Simulation summary

crystal, symmetry, case, method, remark, result
Ca2MgN2, C2/m, "(001) biaxial strain, ε = -0.5%", LDA, doubtful: the gap is so narrow that the bands may be crossed or inverted, calculated bandgap energy 0.12 eV
LiSbO2, P21/c, -, r2SCAN with spin–orbit coupling, -, VB spin splitting 0.00 meV; valence-band spin-splitting strength α_v 0.00 eV Å; spin splitting Δ_CB 0.00 meV; spin-splitting coefficient α for conduction electrons 0.00 eV Å